Computed values

With r²SCAN+U, we obtain for monoclinic Cu3CrF8 [C2] a net moment per formula unit of 1.00 μB. With r²SCAN+rVV10, we obtain for CsGdMgTe3 [Cmcm] a net moment per formula unit of 0.00 μB. Calculations on monoclinic Fe2Al2Si3 [C2/m] with r2SCAN (remark: the magnetic order is undecided) yield a net moment per formula unit of 0.00 μB. Calculations on Hf2Hg [I4/mmm] with r²SCAN+rVV10 yield a net moment per formula unit of 0.00 μB. With r2SCAN, we obtain for Na3Ba2N [P-3m1] a net moment per formula unit of 0.00 μB. With r2SCAN, we obtain for rhombohedral GdTlSe2 [R-3m] (remark: other calculations of this phase find no net moment) a net moment per formula unit of 7.00 μB. With r²SCAN+U, we obtain for orthorhombic BaSm2CuO5 [Pnma] (remark: in its own antiferromagnetic order; 4f moments left out) a net moment per formula unit of 0.00 μB. With r²SCAN+rVV10, we obtain for trigonal K2Al2As2O7 [P3] a net moment per formula unit of 0.00 μB. Calculations on Co4MnO8 [P21/c] with HSE06 yield a net moment per formula unit of 0.00 μB. With LDA, we obtain for orthorhombic Co3Pt2PdNi2 [Pmmm] (remark: another spin order may be lower) a net moment per formula unit of 8.15 μB. Calculations on ErIr3B [Pm-3m] with r2SCAN (remark: 4f moments left out) yield a net moment per formula unit of 0.00 μB. Calculations on Ti3VSe6 [R-3] with r2SCAN (remark: the magnetic order is undecided) yield a net moment per formula unit of 1.02 μB. With r2SCAN, we obtain for rhombohedral NaCa3Pd8 [R3m] a net moment per formula unit of 0.00 μB. With r2SCAN, we obtain for orthorhombic Ta3W4B2 [Cmmm] a net moment per formula unit of 0.00 μB. With vdW-DF3-opt2, we obtain for MoI2 [Cmce] a net moment per formula unit of 0.00 μB. Calculations on BaO2 [Pnnm] with r2SCAN yield a net moment per formula unit of 0.00 μB.